Crystal	Space group	Case	Theory	Cleaving energy [J/m²]
BiSbSTe2	R3m	sheet, 1 layer	DFT (LDA)	0.34